First-principles data

Q: What does rVV10 give for a free-standing 2D crystal of beta-CuI [P-3m1] (1-layer-thick film)?
A: The cleaving energy is 0.3 J/m².

Q: What does r²SCAN+D3(BJ) give for a free-standing 2D crystal of HfZrNbS<sub>6</sub> [P312] (1-layer-thick film)?
A: The cleaving energy is 0.4 J/m².

Q: What does HSE06+D3 give for a free-standing 2D crystal of Hf<sub>2</sub>SnSe<sub>6</sub> [P-31m] (2L)?
A: The cleaving energy is 0.2 J/m².

Q: What does rVV10 give for a free-standing 2D crystal of TeSe<sub>2</sub> [R-3m] (5L)?
A: The cleaving energy is 0.5 J/m².

Task: estimate the rVV10 result for a free-standing 2D crystal of Ni<sub>3</sub>GeTe<sub>2</sub> [P6<sub>3</sub>/mmc] (1-layer-thick film).
Answer: cleaving energy 0.6 J/m²

Task: estimate the HSE06+D3 result for a sheet of Sn3ZnO4 [Amm2] (3 layers).
Answer: cleaving energy 0.4 J/m²

Task: estimate the rVV10 result for a free-standing 2D crystal of SbSeCl [P3m1] (4L).
Answer: cleaving energy 0.4 J/m²

Task: estimate the SevenNet-0+D3(BJ) (machine-learned potential) result for a sheet of SnPtS3Se [Cm] (3 layers).
Answer: cleaving energy 0.4 J/m²

Task: estimate the rVV10 result for a free-standing 2D crystal of V<sub>2</sub>Sn<sub>2</sub>S<sub>5</sub>Se<sub>3</sub> [Cm] (2L).
Answer: cleaving energy 0.4 J/m²

Task: estimate the r²SCAN+D3(BJ) result for a free-standing 2D crystal of CrS<sub>2</sub> [R3m] (4L).
Answer: cleaving energy 0.5 J/m²

Task: estimate the HSE06+D3 result for a sheet of AlCl3 [R-3] (2 layers).
Answer: cleaving energy 0.1 J/m²

Task: estimate the r²SCAN+D3(BJ) result for a free-standing 2D crystal of SnZnSe<sub>2</sub> [P6<sub>3</sub>mc] (1-layer-thick film).
Answer: cleaving energy 0.3 J/m²

Q: What does rVV10 give for a free-standing 2D crystal of PtVMoSe<sub>6</sub> [Cm] (2L)?
A: The cleaving energy is 0.6 J/m².

Q: What does DFT-LDA give for a free-standing 2D crystal of P [P-3m1] (2L)?
A: The cleaving energy is 0.3 J/m².

Q: What does rev-vdW-DF2 give for a free-standing 2D crystal of InSiTe<sub>3</sub> [P-31m] (1-layer-thick film)?
A: The cleaving energy is 0.3 J/m².

Task: estimate the PET-MAD-S 1.6+D3(BJ) (machine-learned potential) result for a free-standing 2D crystal of SrBiSe<sub>2</sub>F [P4/nmm] (2L).
Answer: cleaving energy 0.6 J/m²

Q: What does DFT-LDA give for a free-standing 2D crystal of MnNiS<sub>4</sub> [C2/m] (2L)?
A: The cleaving energy is 0.5 J/m².

Task: estimate the rVV10 result for a free-standing 2D crystal of SrS<sub>2</sub>O<sub>6</sub> [R3] (4L).
Answer: cleaving energy 0.1 J/m²

Task: estimate the r²SCAN+D3(BJ) result for a free-standing 2D crystal of NbSeSI<sub>2</sub> [P-1] (2L).
Answer: cleaving energy 0.3 J/m²

Task: estimate the r²SCAN+rVV10 result for a freestanding sheet of MnCaCl4 [No. 10] (2 layers).
Answer: cleaving energy 0.2 J/m²

Q: What does rVV10 give for a sheet of Sb2Te3 [P-3m1] (1 layer)?
A: The cleaving energy is 0.4 J/m².

Q: What does r²SCAN+D3(BJ) give for a free-standing 2D crystal of InSbSSe<sub>2</sub> [P3m1] (1-layer-thick film)?
A: The cleaving energy is 0.3 J/m².

Task: estimate the rVV10 result for a sheet of ZrS3 [P21/m] (2 layers).
Answer: cleaving energy 0.4 J/m²

Task: estimate the HSE06+D3 result for a sheet of CaPS3 [R-3] (1 layer).
Answer: cleaving energy 0.2 J/m²